Calculated properties

We ran PBEsol+DMFT on the (001) surface of Co2Ge (P4/nmm) (17.5 Å film) and found that its electronic heat capacity coefficient γ is 32.37 mJ/(mol K²). When CuPdTe3 (P-3m1) is calculated with PET-MAD, harmonic, on a structure that the potential relaxed and DFT didn't, the ratio of the lowest phonon gap's upper edge to its lower (1 if there is no gap) by a learned potential is 1, the zero-point energy by a learned potential is 22.6 meV per atom and the vibrational entropy at 298 K by a learned potential is 207.0 J/(mol K). We ran r2SCAN+U+rVV10 on NiIBr4 (C2/c) and found that its energy above hull is 115 meV/atom, its states at Fermi level is 0.31 per eV per atom, its unenhanced Sommerfeld coefficient is 4.38 mJ/(mol K²), its density is 4.53 g/cm³ and its formation energy with spin-orbit coupling is -0.251 eV/atom. When SrCuSn4 (P21/m) is calculated with DFT-r2SCAN, the energy above hull is 84 meV/atom, the cohesive energy is 3.35 eV/atom, the states at Fermi level is 0.43 per eV per atom, the unenhanced Sommerfeld coefficient is 6.06 mJ/(mol K²), the density is 6.61 g/cm³ and the formation energy with spin-orbit coupling is -0.226 eV/atom.